First-principles data

Crystal, Symmetry, Functional, Adsorption energy of whole NH3 in r2SCAN [eV]
ThCuSb2 (112), P4/nmm, r²SCAN, -1.25